First-principles data

With r²SCAN, we obtain for Cu2Zr4S [C2/m, no. 12] a ρλ along the worst axis of 28.5 ×10⁻¹⁶ Ω m².
Calculations on MnTlF6 [R-3, no. 148] with PBEsol (remark: doubtful: two programs disagree under PBEsol) yield a cell volume per atom of 15.0 Å³/atom.
Calculations on RhMg2Ca(100) surface [Pnma, no. 62] (Ca termination above Rh) with r²SCAN yield a change in distance of the outermost Ca atoms from the slab midplane on relaxation of -0.15 Å.
With r2SCAN+rVV10 and r2SCAN, we obtain for BeZnTe2 [Pna21, no. 33] a hole–LO-phonon Fröhlich coupling αh of 0.448, a hole polaron stabilization energy of 15 meV, a hole polaron effective mass of 0.66 m_e and an average ħω_LO of 32 meV.
With HSE06, we obtain for LaCa4O4N [I4/m, no. 87] a calculated minimum direct band gap of 1.88 eV, a calculated Eg^SOC of 1.87 eV, a ρ_calc of 4.19 g cm⁻³ and a signed distance to the hull of all other phases (positive above) of 52 meV per atom.
With r2SCAN with spin–orbit coupling, we obtain for electrons in the conduction band of Al2SrO4 [P21, no. 4] a maximum power factor per unit relaxation time (PF/τ) at 300 K of 2.7 ×10¹⁰ W/(m K² s), a maximum power factor per unit relaxation time (PF/τ) at 600 K of 7.6 ×10¹⁰ W/(m K² s) and a maximum power factor per unit relaxation time (PF/τ) at 900 K of 14 ×10¹⁰ W/(m K² s).
With HSE06, we obtain for the N 1s XPS peak of Al3GaN4 [Pm, no. 6] a VBM-referenced binding energy (BE) of 393.98 eV.
With r2SCAN shifted to the HSE06 gap, we obtain for Na3AgN4O12 [R32, no. 155] a direct absorption onset at α = 1 μm⁻¹ of 4.85 eV, a calculated energy difference ΔE (absorption onset minus band gap) of 0.61 eV, a direct absorption onset at α = 10 μm⁻¹ of 5.14 eV, an α at 589 nm (direct transitions only) of 0.00 per μm and an ideal PCE at 0.5 μm absorber thickness (direct transitions only) of 0.0 %.
Calculations on Cl_O in Ti4Ag2O9 [C2/m, no. 12] (Wyck. 4i, x/a = 0.48, y/b = 0, z/c = 0.14) with r2SCAN with HSE06 band edges yield a number of unpaired electrons (q = +1) of 0.00 and a number of unpaired electrons (q = 0) of 1.
With HSE06, we obtain for ZnMgF4 [C2/m, no. 12] a calculated minimum direct band gap of 7.55 eV and a calculated Eg^SOC of 7.36 eV.
With r2SCAN+rVV10, we obtain for Re4TlRb3Se10 [R3, no. 146] a shear modulus of 13 GPa and an elastic modulus of 33 GPa.
With HSE06+BSE, we obtain for CaO [P63/mmc, no. 194] an optical transition energy (median) of 8.164 eV.